Computed values

When CrPoCl [Pmmn] is calculated with r²SCAN+rVV10, the calculated band gap is 0.00 eV.
We ran HISS on tetragonal GeS₂ [I4̄2d] ((001) in-plane biaxial strain of +1.5%) and found that its calculated band gap is 4.38 eV. In the lab, unstrained GeS2 (amorphous) shows an optical gap of 3.15 eV.
We ran HSE06 on Fe3(SO4)4·2H2O [P21/c] and found that its calculated band gap is 1.09 eV.
We ran HSE12 on PbCaF4 [P4/mmm] and found that its calculated band gap is 6.21 eV.
When tetragonal HfZnCu₂S₄ [I4̄2m] ((001) in-plane biaxial strain of -0.8%) is calculated with HSE12s+SOC, the calculated band gap is 2.55 eV.
When hexagonal Laves phase Co₃Mn₂Ge ((112̄0) biaxial strain, ε∥ = -1.5%, ε⊥ = 0) is calculated with HSE06, the calculated band gap is 0.00 eV.
When orthorhombic RhLi₂Cs₂O₄ [Immm] is calculated with r2SCAN, the calculated band gap is 0.40 eV.
When AlSb is calculated with revPBE0, the calculated band gap is 2.46 eV. Experimentally, AlSb (F-43m) has a band gap of 1.62 eV (cubic, 298 K).